{"compound": "UIrSi3", "space_group": "#107", "method": "MACE-MPA-0 (machine-learned potential)", "unit cell volume (Z = 2) [Å³]": 168.8, "volume per atom [Å³]": 16.88}